## MgNiPt2O6 (Cmmm)
r²SCAN+U results
electron effective mass: 1.90 m_e

## YAl2N3 (#36), p-type transport
r²SCAN with spin–orbit coupling results
Seebeck coefficient at 300 K (doping 1e+18 per cm³): 543 μV/K
Seebeck coefficient at 300 K (doping 1e+19 per cm³): 347 μV/K
Seebeck coefficient at 300 K (doping 1e+20 per cm³): 172 μV/K
Seebeck coefficient at 300 K (doping 1e+21 per cm³): 78 μV/K

## ScAlN2 (#26), p-type transport
r²SCAN with spin–orbit coupling results
highest power factor over relaxation time (300 K): 12 ×10¹⁰ W/(m K² s)
highest power factor over relaxation time (600 K): 28 ×10¹⁰ W/(m K² s)
highest power factor over relaxation time (900 K): 40 ×10¹⁰ W/(m K² s)

## θ-CuGa2
LDA results
density of states within about 0.4 eV of the Fermi level: 0.264 states/eV per atom

## Cs2PtCl2Br2 (#25)
rev-vdW-DF2 results
elastic Debye temperature: 125.4 K

## NbB2/diamond(111) Schottky junction
r²SCAN results
interface energy: 2.96 J/m²

## LaAgSn2 (P4/nmm)
r²SCAN results
resistivity times mean free path along worst axis: 41.7 ×10⁻¹⁶ Ω m²

## Zr2NiP (P21/m)
r²SCAN results
phonon energy below which half of the resistivity at 77 K lies: 18 meV

## NiPt2Sn4 (#12)
r²SCAN results
width of hyperbolic range: 0.00 eV
mean interband ε2 from 800 to 2500 nm: 48

## LaLuAg2O6 (#155)
HSE results
calculated band gap: 0.00 eV

## RuP2O7 (P-1), at 300 K
r²SCAN results
frequency below which heat is carried in 100 nm grains (50%): 90 cm-1
frequency below which heat is carried in 100 nm grains (90%): 232 cm-1

## BaCu2HfSe4 (#23)
r²SCAN results
electron effective mass: 0.55 m_e

## Sc4Ti3O12 (#1)
r²SCAN results
mean Bader basin volume (Sc): 8.3 Å³
mean Bader basin volume (Ti): 7.0 Å³
mean Bader basin volume (O): 12.4 Å³

## Pd5PtIn6 (#65)
r²SCAN results
states at the Fermi level per eV per atom of its element (Pd 4d): 0.18
states at the Fermi level per eV per atom of its element (Pt 5d): 0.24
states at the Fermi level per eV per atom of its element (In 5s): 0.074
states at the Fermi level per eV per atom of its element (In 5p): 0.26

## double perovskite Sr2InOsO6 (001), top layer 2 O, then InOs, from the bulk band edges
HSE results
surface ionization energy: 5.47 eV

## SnGe2C2 (#44)
r²SCAN results
volume: 16.2 Å³/atom

## Y4NiCu3 (Pmm2)
r²SCAN results
mean Bader charge (Y): 1.49 e
mean Bader charge (Ni): -1.60 e
mean Bader charge (Cu): -1.46 e

## CuAu3Zn6 (#11)
r²SCAN results
electrons per atom (filled shells, Cu 3d): 9.8
band centre from the Fermi level (filled shells, Cu 3d): -3.20 eV
electrons per atom (filled shells, Au 5d): 9.8
band centre from the Fermi level (filled shells, Au 5d): -5.26 eV
electrons per atom (filled shells, Zn 3d): 10
band centre from the Fermi level (filled shells, Zn 3d): -7.89 eV

## Hf2Ti2BiSb (100) (#107), 5.9 Å film
r²SCAN results
remark: doubtful: the cells may differ in a second way, such as a distortion that only some of them made, so their differences needn't come from the stated change
surface energy: 1.60 J/m2

## double perovskite BYNO, +2.4% biaxial strain in the (001) plane, other dimensions held
GGA-PBEsol results
lowest optical phonon at the zone centre (negative if imaginary): -88.64 cm⁻¹

## Cr2Ni6Pd (#12)
r²SCAN results
elastic constant (C44): 134 GPa
elastic constant (C55): 83.5 GPa
elastic constant (C66): 127 GPa
elastic constant (C15): 32.7 GPa
elastic constant (C25): 2.8 GPa
elastic constant (C35): -34.2 GPa

## Al2TeSe2 (#109), N(Te) defect
r²SCAN+rVV10 with HSE06 band edges results
transition level above valence band (0/-1): 1.05 eV
transition level below conduction band (0/-1): 2.23 eV

## I-42d AgInSe2(101) on I-42d AgInS2(101)
HSE results
remark: not checked against measurements
valence offset (film less substrate): 0.35 eV
conduction offset (film less substrate): -0.22 eV

## BaAl4S7 (001) (#31)
r²SCAN results
surface energy: 0.51 J/m2

## HfSnS3 (Pnma), Nb on Hf's site
r²SCAN+rVV10 with HSE06 band edges results
zero phonon line (hole capture at charge 0): 0.84 eV
relaxation energy (hole capture at charge 0): 0.27 eV
mean phonon energy (hole capture at charge 0): 30 meV
lower bound on the Huang Rhys factor (hole capture at charge 0): 9.0
classical barrier to nonradiative capture (hole capture at charge 0): 0.29 eV
emission peak if radiative (hole capture at charge 0): 0.56 eV

## Hg2CdSe2S (Cmc21), (100) surface
HSE06, as a correction to r²SCAN+rVV10 results
surface ionisation energy by HSE06 at the most stable face: 5.95 eV
surface electron affinity by HSE06: 5.28 eV

## KGd(SO4)2·H2O (#14)
r²SCAN results
distance to the next conduction band of its spin: 0.00 eV
distance to the conduction bottom of the other spin: 1.46 eV
hole mass: 35 m_e
hole density of states mass: 18 m_e
effective density of valence states at 300 K: 1.9e+21 per cm³
distance to the next valence band of its spin: 0.00 eV

## Ni3AuAl2 (#123)
r²SCAN results
unscreened plasma energy of free electrons: 5.81 eV
least unscreened plasma energy over polarisations: 5.35 eV
lowest plasmon: 15.14 eV
plasmonic quality −ε1/ε2 at 633 nm: 0.47
sunlight absorbed by an opaque piece: 36 %
daylight through a 10 nm film: 33 %

## Sr2MnSnCl8 (#10)
r²SCAN+U+rVV10 results
quadrupole coupling size (Mn): 8.42 MHz
highest NQR line (Mn): 2.46 MHz
field gradient Vzz (Sn): 4.64 ×10²¹ V/m²
field gradient's asymmetry (Sn): 0.12

## Tl2ReCl6 (#225), Pb(Tl) defect, 1 in 8
r²SCAN results
remark: not the ground state; doubtful: the cell's symmetry or starting geometry may have kept it from a lower structure
substitution energy: 1.15 eV

## Ir2AuZn3 (P4/mmm), (110) surface, 4.4 Å film
HISS results
work function: 4.69 eV

## CaB2C2 (I4/mcm), Si on B's site
DD-RSH-CAM results
transition level above valence band (+1/0): 0.91 eV
transition level below conduction band (+1/0): 0.03 eV